DFT results

Hf$_{2}$Zr$_{3}$N$_{4}$ [P$\bar{3}$m1, trigonal] was studied in r²SCAN, quasi-harmonic to first order, where its mean linear thermal expansion at 300 K by r2SCAN equals 6.4 10⁻⁶/K, its mean linear thermal expansion from 300 to 1000 K by r2SCAN equals 7.4 10⁻⁶/K, its mean Grüneisen parameter at 300 K by r2SCAN equals 1.65 and its thermal pressure coefficient at 300 K by r2SCAN equals 4.27 MPa/K.